DFT results

Compound  Space group  Case  Method  Result
W3Nb5  #123  neutral antisite W on the Nb sublattice (W_Nb) (site 2 of 3), in the niobium-rich limit, using a cell of 32 atoms  r2SCAN  defect formation energy -0.04 eV
Cu2LuSi2  #139  -  r2SCAN  Lu RMS displacement per axis at 298 K 0.073 angstrom; Cu RMS displacement per axis at 298 K 0.081 angstrom; Si RMS displacement per axis at 298 K 0.072 angstrom